Computed values

[DFT-PBEsol] Sb2S3, sheet, -1.6% uniaxial strain along a shortest lattice vector: electron affinity = 4.11 eV
[EAM (force field)] WPdPt (Cmcm), +1.2% biaxial strain in the (100) plane: volume = 16.4 Å³ per atom
[DFT-r2SCAN] Ca2Co2Ge2N (C2/m): bulk modulus = 83 GPa
[DFT-HSE06] PtFe5 (C2/m), spins ferromagnetic: density of states within about 0.2 eV of the Fermi level = 0.309 states/eV per atom, spin polarisation near the Fermi level = -23.08 %, largest spin moment on one atom = 3.211 μB
[DFT-r2SCAN] Y3RuSi3 (C2/m): elastic constant (C11) = 179 GPa, elastic constant (C12) = 65.1 GPa, elastic constant (C13) = 42.8 GPa, elastic constant (C22) = 193 GPa, elastic constant (C23) = 66.8 GPa, elastic constant (C33) = 206 GPa
[DFT-r2SCAN] CsRuIO6 (P312): effective density of valence states at 300 K = 1.4e+20 per cm³, distance to the next valence band of its spin = 2.21 eV, distance to the valence top of the other spin = 0.68 eV
[r2SCAN+rVV10] C10H12CuN6S2 (P21/c): mean electron mass = 23.00 electron masses
[DFT-r2SCAN] sodium lithium carbonate (NaLiCO3) (P1), (001) face, terminated by Na over Na and O and, on the other side, terminated by Li over Li and O: mean surface energy = 0.58 J/m², filled surface states above valence top = 0.38 eV, mean tensile surface stress averaged over directions = 0.6 N/m